Within DFT (r2SCAN), MnPdPtIn (I-4m2) is found to have a field gradient Vzz (Mn) of 0.33 ×10²¹ V/m², a field gradient's asymmetry (Mn) of 0.00, a quadrupole coupling size (Mn) of 2.66 MHz, a highest NQR line (Mn) of 0.798 MHz, a field gradient Vzz (Pd) of -2.11 ×10²¹ V/m² and a field gradient's asymmetry (Pd) of 0.30.
SrMgSbBr (R-3m) was studied in r2SCAN+rVV10, where its field gradient Vzz (Br) equals -2.70 ×10²¹ V/m², its field gradient's asymmetry (Br) equals 0.00, its quadrupole coupling size (Br) equals 20.1 MHz and its highest NQR line (Br) equals 10.1 MHz.
Within r2SCAN+U+rVV10, NiC4O4·4H2O (C2/c) is found to have a field gradient Vzz (Ni) of 0.62 ×10²¹ V/m², a field gradient's asymmetry (Ni) of 0.78, a quadrupole coupling size (Ni) of 2.42 MHz and a highest NQR line (Ni) of 1.33 MHz.
K2Pt(CN)6 (P-31m) was studied in DFT (r2SCAN), where its field gradient Vzz (N) equals -7.62 ×10²¹ V/m², its field gradient's asymmetry (N) equals 0.00, its quadrupole coupling size (N) equals 3.77 MHz and its highest NQR line (N) equals 2.83 MHz.
Within DFT (r2SCAN), Sc6PdP2Se3 (C2/m) is found to have a field gradient Vzz (P) of 0.14 ×10²¹ V/m² and a field gradient's asymmetry (P) of 0.34.
Nb4MoRu (P4/mmm) was studied in DFT (r2SCAN), where its field gradient Vzz (Mo) equals 0.30 ×10²¹ V/m², its field gradient's asymmetry (Mo) equals 0.00, its quadrupole coupling size (Mo) equals 0.157 MHz, its highest NQR line (Mo) equals 0.047 MHz, its field gradient Vzz (Ru) equals -5.29 ×10²¹ V/m² and its field gradient's asymmetry (Ru) equals 0.00.
Am2AlH7 (C2/c) was studied in DFT (r2SCAN), where its field gradient Vzz (Al) equals 0.91 ×10²¹ V/m², its field gradient's asymmetry (Al) equals 0.58, its quadrupole coupling size (Al) equals 3.22 MHz and its highest NQR line (Al) equals 0.913 MHz.
Within DFT (r2SCAN), LaCoRhGa2 (P21/m) is found to have a field gradient Vzz (La) of -4.94 ×10²¹ V/m², a field gradient's asymmetry (La) of 0.64, a quadrupole coupling size (La) of 24.6 MHz, a highest NQR line (La) of 5.05 MHz, a field gradient Vzz (Co) of -5.01 ×10²¹ V/m² and a field gradient's asymmetry (Co) of 0.07.
Sc5Ni4Al (P4/mmm) was studied in DFT (r2SCAN), where its field gradient Vzz (Al) equals -0.97 ×10²¹ V/m², its field gradient's asymmetry (Al) equals 0.00, its quadrupole coupling size (Al) equals 3.44 MHz and its highest NQR line (Al) equals 1.03 MHz.
CaCuAu4Ga2 (R-3m) was studied in DFT (r2SCAN), where its field gradient Vzz (Ca) equals 0.29 ×10²¹ V/m², its field gradient's asymmetry (Ca) equals 0.00, its quadrupole coupling size (Ca) equals 0.287 MHz, its highest NQR line (Ca) equals 0.062 MHz, its field gradient Vzz (Cu) equals 0.72 ×10²¹ V/m² and its field gradient's asymmetry (Cu) equals 0.00.
Hf3TiC4 (Pm-3m) was studied in DFT (r2SCAN), where its field gradient Vzz (Hf) equals -3.65 ×10²¹ V/m², its field gradient's asymmetry (Hf) equals 0.00, its quadrupole coupling size (Hf) equals 297 MHz, its highest NQR line (Hf) equals 63.7 MHz and its field gradient Vzz (Ti) equals 0.00 ×10²¹ V/m².
Na2ZrTeSe2 (C2/m) was studied in r2SCAN+rVV10, where its field gradient Vzz (Zr) equals -1.33 ×10²¹ V/m², its field gradient's asymmetry (Zr) equals 0.29, its quadrupole coupling size (Zr) equals 5.66 MHz, its highest NQR line (Zr) equals 1.67 MHz, its field gradient Vzz (Te) equals -9.63 ×10²¹ V/m² and its field gradient's asymmetry (Te) equals 0.22.
Within DFT (r2SCAN), BaSr3Mg8 (R3m) is found to have a field gradient Vzz (Ba) of -0.78 ×10²¹ V/m², a field gradient's asymmetry (Ba) of 0.00, a quadrupole coupling size (Ba) of 4.43 MHz and a highest NQR line (Ba) of 2.21 MHz.
Within r2SCAN+rVV10, C12H10CrO6 (P21) is found to have a field gradient Vzz (Cr) of 2.83 ×10²¹ V/m², a field gradient's asymmetry (Cr) of 0.44, a quadrupole coupling size (Cr) of 10.3 MHz and a highest NQR line (Cr) of 5.29 MHz.
Within r2SCAN+U, Fe2Mo2O7(SeO3)2·H2O (C2/c) is found to have a field gradient Vzz (Fe) of -1.85 ×10²¹ V/m², a field gradient's asymmetry (Fe) of 0.44, a field gradient Vzz (Mo) of 10.9 ×10²¹ V/m², a field gradient's asymmetry (Mo) of 0.92, a quadrupole coupling size (Mo) of 5.79 MHz and a highest NQR line (Mo) of 1.55 MHz.
Within DFT (r2SCAN), CaIrPN (P4/nmm) is found to have a field gradient Vzz (Ca) of -2.74 ×10²¹ V/m², a field gradient's asymmetry (Ca) of 0.00, a quadrupole coupling size (Ca) of 2.70 MHz, a highest NQR line (Ca) of 0.579 MHz, a field gradient Vzz (P) of -3.09 ×10²¹ V/m² and a field gradient's asymmetry (P) of 0.00.
Within DFT (r2SCAN), Sr2TiO4 (P21/c) is found to have a field gradient Vzz (Ti) of 3.24 ×10²¹ V/m², a field gradient's asymmetry (Ti) of 0.30, a quadrupole coupling size (Ti) of 19.3 MHz and a highest NQR line (Ti) of 4.11 MHz.
Within DFT (r2SCAN), NiPt2Cu5 (Pbam) is found to have a field gradient Vzz (Ni) of -3.72 ×10²¹ V/m², a field gradient's asymmetry (Ni) of 0.34, a quadrupole coupling size (Ni) of 14.6 MHz and a highest NQR line (Ni) of 7.43 MHz.
ZrAgIn (P63/mmc) was studied in DFT (r2SCAN), where its field gradient Vzz (Zr) equals -11.2 ×10²¹ V/m², its field gradient's asymmetry (Zr) equals 0.00, its quadrupole coupling size (Zr) equals 47.8 MHz, its highest NQR line (Zr) equals 14.3 MHz, its field gradient Vzz (Ag) equals 4.35 ×10²¹ V/m² and its field gradient's asymmetry (Ag) equals 0.00.
Within r2SCAN+rVV10, W2SeS3 (P-6m2) is found to have a field gradient Vzz (Se) of -6.78 ×10²¹ V/m² and a field gradient's asymmetry (Se) of 0.00.
KFe2As2 (I4/mmm) was studied in DFT (r2SCAN), where its field gradient Vzz (K) equals -0.99 ×10²¹ V/m², its field gradient's asymmetry (K) equals 0.04, its quadrupole coupling size (K) equals 1.44 MHz, its highest NQR line (K) equals 0.722 MHz, its field gradient Vzz (Fe) equals 5.88 ×10²¹ V/m² and its field gradient's asymmetry (Fe) equals 0.03.
K3Tl2InI6 (C2/m) was studied in r2SCAN+rVV10, where its field gradient Vzz (Tl) equals -0.22 ×10²¹ V/m², its field gradient's asymmetry (Tl) equals 0.16, its field gradient Vzz (In) equals -0.075 ×10²¹ V/m², its field gradient's asymmetry (In) equals 0.44, its quadrupole coupling size (In) equals 1.39 MHz and its highest NQR line (In) equals 0.229 MHz.
Within DFT (r2SCAN), BaEuAg2S2F2 (P4mm) is found to have a field gradient Vzz (Eu) of 7.02 ×10²¹ V/m², a field gradient's asymmetry (Eu) of 0.00, a quadrupole coupling size (Eu) of 153 MHz, a highest NQR line (Eu) of 46.0 MHz, a field gradient Vzz (F) of -1.75 ×10²¹ V/m² and a field gradient's asymmetry (F) of 0.23.
Within r2SCAN+rVV10, Ba2GeTe4 (Ama2) is found to have a field gradient Vzz (Ge) of 1.20 ×10²¹ V/m², a field gradient's asymmetry (Ge) of 0.99, a quadrupole coupling size (Ge) of 5.70 MHz and a highest NQR line (Ge) of 0.870 MHz.
Within DFT (r2SCAN), HfZr2Pd4As4 (Pm) is found to have a field gradient Vzz (Hf) of -7.96 ×10²¹ V/m², a field gradient's asymmetry (Hf) of 0.26, a quadrupole coupling size (Hf) of 649 MHz and a highest NQR line (Hf) of 138 MHz.
Within r2SCAN+U, Ac3CoO6 (Cmc21) is found to have a field gradient Vzz (Co) of -12.3 ×10²¹ V/m², a field gradient's asymmetry (Co) of 0.97, a quadrupole coupling size (Co) of 125 MHz and a highest NQR line (Co) of 24.1 MHz.
CuAgAu2 (P4/mmm) was studied in DFT (r2SCAN), where its field gradient Vzz (Cu) equals -0.86 ×10²¹ V/m², its field gradient's asymmetry (Cu) equals 0.00, its quadrupole coupling size (Cu) equals 4.57 MHz, its highest NQR line (Cu) equals 2.29 MHz, its field gradient Vzz (Ag) equals -2.95 ×10²¹ V/m² and its field gradient's asymmetry (Ag) equals 0.00.
Within r2SCAN+U, Tl2PuO2Cl4 (C2/m) is found to have a field gradient Vzz (Tl) of -2.01 ×10²¹ V/m², a field gradient's asymmetry (Tl) of 0.80, a field gradient Vzz (O) of 2.51 ×10²¹ V/m², a field gradient's asymmetry (O) of 0.03, a quadrupole coupling size (O) of 1.55 MHz and a highest NQR line (O) of 0.466 MHz.
Within DFT (r2SCAN), In4Ga5Sn2 (P2/m) is found to have a field gradient Vzz (Sn) of -7.59 ×10²¹ V/m² and a field gradient's asymmetry (Sn) of 0.55.
MoFeRh6 (P4/mmm) was studied in DFT (r2SCAN), where its field gradient Vzz (Mo) equals 0.13 ×10²¹ V/m², its field gradient's asymmetry (Mo) equals 0.00, its quadrupole coupling size (Mo) equals 0.072 MHz, its highest NQR line (Mo) equals 0.021 MHz, its field gradient Vzz (Fe) equals 0.88 ×10²¹ V/m² and its field gradient's asymmetry (Fe) equals 0.00.
Within r2SCAN+rVV10, LaBiS3 (P21/c) is found to have a field gradient Vzz (La) of 11.1 ×10²¹ V/m², a field gradient's asymmetry (La) of 0.87, a quadrupole coupling size (La) of 55.5 MHz, a highest NQR line (La) of 10.9 MHz, a field gradient Vzz (Bi) of -23.2 ×10²¹ V/m² and a field gradient's asymmetry (Bi) of 0.84.
Ca2PdGe3 (Fmmm) was studied in DFT (r2SCAN), where its field gradient Vzz (Pd) equals 11.4 ×10²¹ V/m², its field gradient's asymmetry (Pd) equals 0.04, its quadrupole coupling size (Pd) equals 182 MHz and its highest NQR line (Pd) equals 54.6 MHz.